compound  space group  system  theory  remark  surface energy γ [J/m²]
(11-20)-oriented La₃N₂S surface  P-3m1  9.5-Å-thick slab  HSE06  doubtful: it includes the strain energy of another functional's geometry  1.15
(1 1 1)-oriented La₂BaO₄ surface  Fd-3m  -  r2SCAN  perhaps lowered by a distortion  0.87
Y4Ag2Sb  I-42d  (101) surface  r²SCAN+rVV10  -  1.09
Ba3Cr2S6  R-3c  (01-12) surface  r2SCAN  may be polar  0.65
(1 0 1)-oriented chalcopyrite zinc tin arsenide surface  -  terminated by half a layer of As, with Zn beneath  r²SCAN+rVV10  -  0.85
(0 1 0)-oriented Cd₂Zn₄N₃H₆F₉ surface  Pmn2₁  -  r2SCAN  perhaps lowered by a distortion  0.48
(1 0 0)-oriented V₄N₃ surface  I4/mmm  6.1-Å-thick slab  r2SCAN  -  1.55
YCr4C4  I4/m  (130) surface, ending in Cr over CrC  r2SCAN  -  1.85
Ba4Sn3O10  Cmce  (001) surface, ending in half a plane of O over O  r2SCAN  -  0.85
WO3  R-3c  (10-11) surface, ending in half a plane of O over O and W  r2SCAN  -  0.69
(1 0 0)-oriented NbScSi surface  P4/nmm  7.7-Å-thick slab  r2SCAN  -  2.04
YSc22MoSe24S24  P1  (010) surface  r2SCAN  -  0.31
(10-11)-oriented dicalcium silicide surface  P-62m  -  r2SCAN  -  0.79
(0 1 0)-oriented ZnCaBa surface  C2/m  8.9-Å-thick slab  LDA  doubtful: it includes the strain energy of another functional's geometry  0.82
(2 1 0)-oriented NdAgCs₂Cl₆ surface  Fm-3m  -  r²SCAN+rVV10  -  0.32
(1 0 1)-oriented tetragonal Ni₃Ta surface  -  terminated by half a layer of Ni, with Ni and Ta beneath  r2SCAN  -  3.06
(1 0 0)-oriented Sm₂C₃N₆ surface  C2/m  -  r2SCAN  -  0.48
Ru2FeAl  Fm-3m  (111) surface, ending in half a plane of Al over Ru  r2SCAN  -  3.07
(0 1 0)-oriented hafnium monosilicide surface  Cmcm  -  PBEsol  -  2.00
(1 1 0)-oriented Zn₄Ni₅Cr surface  P4/mmm  3.6-Å-thick slab  r2SCAN  -  2.01
(2 1 0)-oriented Cs₂GeCl₄ surface  Pnma  -  r²SCAN+rVV10  -  0.22
(0001)-oriented VNbTe₄ surface  P-3m1  -  r2SCAN  -  0.06
(1 1 0)-oriented NiNdGe₂ surface  Cmcm  spin-paired calculation  r2SCAN  -  1.22
(0 1 0)-oriented Cr₂MnAg₂S₆ surface  C2/m  5.1-Å-thick slab  PBEsol+SOC  doubtful: it includes the strain energy of another functional's geometry  0.70
(0 1 0)-oriented Zn₂HgSSe₂ surface  Imm2  8.1-Å-thick slab  Stillinger-Weber (force field)  -  0.85
(2 1 3)-oriented scheelite LLF surface  -  -  r2SCAN  -  0.70
(1 1 1)-oriented HgPt surface  P4/n  -  r2SCAN  -  0.81
(11-20)-oriented TaZrPbTlO₆ surface  R3m  -  r2SCAN  -  0.92
(1 0 2)-oriented BiAg₂O₃ surface  Pnn2  -  r2SCAN  may be polar  0.62
Cu11V6O26  P-1  (11-1) surface  r²SCAN+U  -  0.88
(1 1 0)-oriented RhIrGe₄ surface  I4₁/amd  6.2-Å-thick slab  HSE06  doubtful: it includes the strain energy of another functional's geometry  1.11
(1 1 6)-oriented Al₂Ni₈P surface  I4/mmm  spin-paired calculation  r2SCAN  -  1.98